First-principles data

DFT (LDA) predicts that CaMgSc4In6 (space group C2/m) (remark: doubtful: it includes the strain energy of another functional's geometry) has an energy of mixing from MgSc2In3 and CaSc2In3 in the Cmmm structure of 13.99 meV/atom.